La3IrIn in P2_1/m, monoclinic | r²SCAN | worst-axis ρ_0λ 35.2 ×10⁻¹⁶ Ω m²
SrZnAl3 in Cmcm | r²SCAN | bare Drude plasma energy 4.59 eV | minimum unscreened plasma energy over polarizations 2.65 eV | energy of the lowest-lying plasmon 12.71 eV | α_s (opaque sample) 41 % | fraction of daylight transmitted by a 10-nm-thick film 17 % | width of the energy range where the principal components of Re ε differ in sign 0.00 eV
monoclinic HfO2 in P21/c, N on O's site next to Y on Hf's site | HSE | metastable trap level E_t − E_v (0/-) 2.06 eV | metastable trap depth E_c − E_t (0/-) 3.63 eV | metastable trap level E_t − E_v (-/2-) 2.00 eV | metastable trap depth E_c − E_t (-/2-) 3.69 eV
Tl2OsBr2Cl4 in C2/m, monoclinic | r2SCAN+rVV10 | avg. spin mag. moment per Os (own + induced) 2 Bohr magnetons
Ga7BN8 in Cm, monoclinic, p-type conduction | r2SCAN + SOC | thermoelectric power at 300 K and a carrier density of 1e+18 cm⁻³ 625 μV/K | thermoelectric power at 300 K and a carrier density of 1e+19 cm⁻³ 427 μV/K | thermoelectric power at 300 K and a carrier density of 1e+20 cm⁻³ 235 μV/K | thermoelectric power at 300 K and a carrier density of 1e+21 cm⁻³ 88 μV/K
Bi4MnSe7 in Cm | r2SCAN+rVV10 | asymptotic Curie temperature -61 K
C7H7Cl2NO2S in P-1, triclinic | r2SCAN+rVV10 | E_above_hull 290 meV per atom | energy of cohesion 4.59 eV atom⁻¹ | crystal density 1.77 g/cm3
VWCrMn in F-43m | r²SCAN | DOS at E_F with SOC 0.36 per eV per atom | atomisation energy per atom including spin-orbit effects 4.71 eV atom⁻¹
HfNb2WO10 in P4mm, tetragonal | r2SCAN+rVV10 | electron effective mass 0.90 m0
ScInAl2N4 in C2/m, monoclinic | r²SCAN | lattice parameter along the a axis 10.22 Å | lattice parameter b 3.063 Å | unit-cell parameter c 5.260 Å | crystal density 5.524 g/cm3 | mean nearest-neighbour (NN) spacing 2.110 Å | interaxial angle β in the conventional cell 99.81 degrees
Fe3Ti2Si in P-3m1, trigonal | r²SCAN | electron effective mass 0.67 m0
cadmium cyanamide in R-3m, rhombohedral | derived from first-order quasi-harmonic phonons in HSE06 (with r2SCAN's k-mesh correction) | HSE06-calculated strength of the thermoelastic relaxation at 300 K 16.47 parts per thousand
Sr8Ca7CrO16 in P-1, triclinic | r²SCAN | bulk modulus B 99 GPa
Ti6ON2 in P-31m, (2-1-11) surface, ending in 3 Ti over ON2 | r²SCAN | half the trace of the surface stress tensor (tensile positive) 2.0 N/m
Sr2PdAgIn4 in Amm2, orthorhombic | r²SCAN | second-order elastic constant C44 19.5 GPa | second-order elastic constant C55 19.3 GPa | second-order elastic constant C66 45.2 GPa
Sn3S4 in R-3m, rhombohedral, electron carriers | r2SCAN + SOC (remark: The undoped crystal's own electrons and holes change the coefficient by 10 μV/K or more up to 10²¹ per cm³ at 300 K, up to 10²¹ at 600 K and up to 10²¹ at 900 K, and the second set's often at heavier doping and lower temperature too. Those values, of which some even have their sign reversed, hang on the overlap, and on giving electrons and holes the same relaxation time. r2SCAN can close a real gap. HSE06 gives these bands no gap) | largest ratio of power factor to scattering time at 300 K 0.71 ×10¹⁰ W/(m K² s) | largest ratio of power factor to scattering time at 600 K 0.33 ×10¹⁰ W/(m K² s)
AgMgAsO4 in I-4, tetragonal | r²SCAN | second-order elastic constant C16 1.8 GPa
MnSe in P-3m1 | HSE (remark: not the ground state) | theoretical VBM–CBM gap 0.00 eV [measured: MnSe (NaCl type, Fm-3m): band gap 2.5 eV]
Cmc21 Mg2PN3(100) on Fm-3m GeTe(110) | r2SCAN+rVV10 with HSE06 band edges | E_v(film) - E_v(substrate) -1.09 eV | E_c(film) - E_c(substrate) 3.78 eV
CsYCdTe3 in Cmcm | r2SCAN+rVV10 | phonon contribution to the Helmholtz free energy (T = 50 K) 15 meV per atom | phonon contribution to the Helmholtz free energy (T = 100 K) 7 meV per atom | phonon contribution to the Helmholtz free energy (T = 200 K) -26 meV per atom | phonon contribution to the Helmholtz free energy (T = 298 K) -70 meV per atom | phonon contribution to the Helmholtz free energy (T = 600 K) -251 meV per atom | phonon contribution to the Helmholtz free energy (T = 1000 K) -551 meV per atom
BaAu2GaSi in P4/nmm, tetragonal | r²SCAN | plasma energy ħω_p 4.89 eV | Fermi velocity v_F (rms) 6.58 ×10⁵ m/s | resistivity–mean free path product (ρλ) 14.4 ×10⁻¹⁶ Ω m² | minimum plasma energy ħω_p 4.25 eV | ħω_p (max) 5.18 eV | product of bulk resistivity and mean free path (ρ_0λ) along the optimal axis 12.2 ×10⁻¹⁶ Ω m²
cubic MgO(100)/tetragonal Sr3SiO5(101) heterojunction | r2SCAN+rVV10 with HSE06 band edges | E_v(film) - E_v(substrate) -0.29 eV | E_c(film) - E_c(substrate) 0.79 eV
LiEuO2 in Pnma, orthorhombic | r²SCAN | volume 13.1 Å³/atom
Hg2ZnS3(1 0 0) slab in Cmc2_1, orthorhombic | r2SCAN+rVV10 | surface formation energy 0.36 J/m²